L12 TiIr3 in Pm-3m; DFT-r2SCAN; unit cell volume (4 atoms) 57.11 Å³
Bi2VO4 in P21/c; r²SCAN+U+rVV10; unit cell volume 220.4 Å³; number of formula units Z 2
As2CsMo2 in I4/mmm, #139; r²SCAN+rVV10; unit cell volume 239.6 Å³; number of atoms in the cell 10; volume per atom 23.96 Å³
CsPbPS4 in Pnma; r²SCAN+rVV10; unit cell volume 772.0 Å³; number of formula units Z 4; volume per atom 27.57 Å³
A15-type GeV3; DFT-PBEsol; unit cell volume (Z = 2) 104.1 Å³
Mn3Mo2V in P4/mmm, #123; SevenNet-l3i5 (machine-learned potential); unit cell volume 76.01 Å³; number of formula units Z 1
ScCu2GaO4 in P-3m1; DFT-PBE; unit cell volume (Z = 1) 98.38 Å³
B12Ta in Fm-3m, #225; BEEF-vdW; unit cell volume (52 atoms) 394.9 Å³; volume per atom 7.594 Å³